Simulation summary

* CoIBr (space group P3m1): r²SCAN+U+rVV10 magnetic moment per formula unit 0.00 μB
* calcium tin oxide (Ca₄SnO₅) (space group P2/m): r2SCAN net magnetic moment 0.00 μB per formula unit